First-principles data

## TaReO6 in R3
r2SCAN+rVV10 results
magnetic moment: 0.00 μB per formula unit

## rhombohedral KCON in No. 167
r2SCAN results
magnetic moment: 0.00 μB per formula unit

## hexagonal magnesium silicide in No. 189
PBE results
magnetic moment: 0.00 μB per formula unit

## SrBiVO5 in P-1
r2SCAN results
magnetic moment: 0.00 μB per formula unit

## triclinic Li$_{3}$V$_{2}$O$_{5}$ in No. 1
r2SCAN+U results
magnetic moment: 0.00 μB per formula unit

## full-Heusler ScNi$_{2}$Sn
r2SCAN results
magnetic moment: 0.00 μB per formula unit

## FeTe in P63/mmc
PBEsol results
remark: other calculations of this phase find no net moment
magnetic moment: 1.44 μB per formula unit

## tetragonal neodymium oxytelluride in No. 139
r2SCAN+rVV10 results
remark: 4f moments left out
magnetic moment: 0.00 μB per formula unit

## trigonal CaMgZnP$_{2}$ in No. 156
r2SCAN+rVV10 results
magnetic moment: 0.00 μB per formula unit

## trigonal Ba$_{2}$AlSi$_{3}$ in No. 156
r2SCAN results
magnetic moment: 0.00 μB per formula unit

## stannite copper manganese tin selenide in No. 121
r2SCAN results
magnetic moment: 0.00 μB per formula unit

## GdCu in Pm-3m
r2SCAN results
magnetic moment: 0.00 μB per formula unit